Computed values

| crystal | space group | case | functional | remark | result |
|---|---|---|---|---|---|
| two-layer pseudowollastonite (calcium metasilicate) | C2/c | +1.2% uniaxial strain along [001] | r2SCAN | without LO-TO splitting | highest zone-center phonon frequency 1167 cm⁻¹ |
| monoclinic CdZn3Se3Te | Cm | - | Stillinger-Weber (force field) | without LO-TO splitting | highest zone-center phonon frequency 319 cm⁻¹ |
| monoclinic ordered Ga0.75Al0.25N | Cm | Ni on the Ga site (Ni(Ga)), site 2a at 0 0 0 | r2SCAN with HSE06 band edges | further charges may be stable | emission width at 300 K (hole capture at charge -1) 0.45 eV |
| rhombohedral Dy(HCO2)3 (dysprosium formate) | R3m | - | r2SCAN | - | hole mass (in the ab plane) 34 m_e; hole mass (along c) 0.71 m_e |
| tetragonal Zr2NiIn5 | P42/mnm | - | r2SCAN | - | mean Bader charge (Zr) 1.19 e; mean Bader charge (Ni) -0.92 e; mean Bader charge (In) -0.29 e |
| hexagonal Mg4RuIrGe2 | P-6m2 | - | r2SCAN | - | electrons per atom (filled shells, Ru 4d) 7.9; band centre from the Fermi level (filled shells, Ru 4d) -1.93 eV; electrons per atom (filled shells, Ir 5d) 8.4; band centre from the Fermi level (filled shells, Ir 5d) -2.90 eV; electrons per atom (filled shells, Ge 4s) 1.5; band centre from the Fermi level (filled shells, Ge 4s) -9.16 eV |
| tetragonal TiCr5Ga2 | P-4m2 | - | r2SCAN | - | formation energy 0.09 eV per atom |
| orthorhombic LiTlO | Pmmn | - | HSE06 | - | bulk modulus 21 GPa |
| tetragonal AgInGa5 | P4/mmm | +1.2% biaxial strain in the (110) plane | HSE06 | doubtful | energy relative to the unstrained cell -0.158 meV/atom |
| tetragonal Ni2Rh4IrPt | P4/mmm | - | r2SCAN | - | bulk modulus 253 GPa |
| hexagonal LaInO3 (lanthanum indate) | P63/mmc | +1.2% biaxial strain in the (0001) plane | PBEsol | - | energy relative to the unstrained cell 2.376 meV/atom; mean in-plane stress, positive in tension 2.158 GPa |
| hexagonal BaPtSb | P-6m2 | - | r2SCAN+rVV10 | - | permittivity at 633 nm (ε1) -3.4; permittivity at 633 nm (ε2) 8.0 |
| orthorhombic Nb2Mo4IrPt | Pmmm | - | HSE06 | doubtful: it includes the strain energy of another functional's geometry | formation energy -0.19 eV per atom |
| cubic Rb2CaZnF6 | Fm-3m | neutral interstitial F (F(i)), 40-atom cell | r2SCAN+rVV10 | - | net spin moment of the cell 1 μB; largest spin moment on one atom 0.501 μB |
| monoclinic YSiSe3 | P21/c | - | r2SCAN | - | nearest neighbours (Si–Se) 2.26 Å; nearest neighbours (Y–Se) 2.89 Å |
| K3Sm2DyS6 | C2/m | - | r2SCAN+rVV10 | - | distance to the next valence band 0.00 eV |